Simulation summary

- Cs3PuO4(OH)2·3H2O (C2/c): r2SCAN meta-GGA isochoric specific heat at 298 K 0.409 J/(g K)